Simulation summary

Calculations on Zr2Nb2Ge3 (space group C2/m) with HSE06 hybrid DFT yield a cell volume (Z = 2) of 256.0 Å³ and a volume per atom of 18.29 Å³. Calculations on Zr2CoCuZn (space group P2_1/m) with r2SCAN meta-GGA yield a unit cell volume of 162.4 Å³ and a number of formula units Z of 2. With GGA-PBEsol, we obtain for Ti2ZrC3 (space group I4/mmm) a conventional cell volume (Z = 2) of 131.4 Å³ and a volume per atom of 10.95 Å³. With GGA-PBEsol, we obtain for BaCrS2 (space group P4/nmm) a unit cell volume of 183.6 Å³ and a number of atoms in the cell of 8. With PET-MAD-S 1.6 (machine-learned potential), we obtain for Ba2SrS3 (space group P-3m1) a volume of the conventional unit cell of 187.2 Å³ and a number of formula units Z of 1. Calculations on Zr4CN3 (space group P4/mmm) with GGA-PBEsol yield a volume of the unit cell (Z = 1) of 96.23 Å³. Calculations on Mg6GaAl (space group Amm2) with DFT-LDA yield a cell volume of 317.1 Å³ and a number of formula units Z of 2. Calculations on TiAl3C3 (space group P63/mmc) with PET-OMAD-S (machine-learned potential) yield a volume of the unit cell (Z = 2) of 152.3 Å³ and a volume per atom of 10.88 Å³. With HSE06 hybrid DFT, we obtain for BaCaAl4O8 (space group Pm) a unit cell volume (14 atoms) of 157.7 Å³ and a volume per atom of 11.26 Å³. With r2SCAN+SOC, we obtain for ZrTaC2 (space group P4/nmm) a volume of the conventional unit cell (Z = 2) of 96.02 Å³ and a volume per atom of 12.00 Å³. With r2SCAN+U, we obtain for K2MgGeO4 (space group I-4) a volume of the unit cell (Z = 2) of 247.0 Å³ and a volume per atom of 15.44 Å³. With GGA-PBEsol, we obtain for Ti3MoCo2 (space group P4/mmm) a volume of the unit cell (Z = 1) of 81.26 Å³ and a volume per atom of 13.54 Å³. Calculations on Pt2CuAl (space group Pmmm) with HSEsol yield a cell volume (4 atoms) of 53.77 Å³. With GGA-PBEsol, we obtain for Y2ScGaN4 (space group C2) a unit-cell volume (32 atoms) of 401.7 Å³. Calculations on LaRh2In2B (space group P4/mmm) with PET-OMat-S (machine-learned potential) yield a unit cell volume (6 atoms) of 115.3 Å³. With GGA-PBE, we obtain for In7AlP6As2 (space group Pm) a unit-cell volume (16 atoms) of 426.0 Å³. With r2SCAN meta-GGA, we obtain for CuGeTeO6 (space group C2) a unit cell volume of 194.2 Å³ and a number of formula units Z of 2. Calculations on Ni2MnO3 (space group P-3m1) with r2SCAN+U yield a volume of the conventional unit cell of 58.14 Å³ and a number of formula units Z of 1. Calculations on rutile TaO2 with GGA-PBE yield a cell volume V of 71.73 Å³ and a number of atoms in the cell of 6. With DFT-LDA, we obtain for SiTiN2F2 (space group Cmmm) a unit-cell volume (12 atoms) of 125.2 Å³. With r2SCAN meta-GGA, we obtain for LaIrAs (space group I41md) a unit cell volume (Z = 4) of 265.9 Å³. Calculations on NbPtSe2Te2 (space group P2/m) with DFT-LDA (remark: doubtful: it relaxed to a cell whose proportions differ from the given one's by over 8%) yield a volume of the unit cell (6 atoms) of 140.2 Å³. With SevenNet-0+D3(BJ) (machine-learned potential), we obtain for Mg2Zn3S5 (space group Imm2) a unit cell volume of 411.3 Å³ and a number of formula units Z of 2. Calculations on ZrWS3Se (space group P3m1) with rev-vdW-DF2 yield a cell volume of 122.5 Å³ and a number of atoms in the cell of 6. With GGA-PBEsol, we obtain for UWB4 (space group Cmmm) a unit cell volume (Z = 4) of 245.9 Å³. With GGA-PBEsol, we obtain for ThS (space group Fm-3m) a unit-cell volume (Z = 4) of 180.9 Å³ and a volume per atom of 22.62 Å³. With PET-MAD-S 1.6 (machine-learned potential), we obtain for Cd4ZnS4Te (space group I-4m2) a volume of the unit cell (20 atoms) of 516.0 Å³. Calculations on CdSnSeBr2 (space group Pnma) with r2SCAN+rVV10 yield a conventional cell volume of 572.6 Å³ and a number of formula units Z of 4. Calculations on BeWO4 (space group P3_121) with r2SCAN meta-GGA yield a unit cell volume (18 atoms) of 262.1 Å³. With r2SCAN meta-GGA, we obtain for GaGe3N5 (space group Pm) a unit cell volume of 652.9 Å³, a number of atoms in the cell of 54 and a volume per atom of 12.09 Å³. With r2SCAN meta-GGA, we obtain for Ba (space group Im-3m) a conventional cell volume of 131.2 Å³ and a number of atoms in the cell of 2. With GGA-PBEsol, we obtain for Rh3CoCu6Al2 (space group Cm) a unit cell volume of 294.1 Å³, a number of atoms in the cell of 24 and a volume per atom of 12.26 Å³.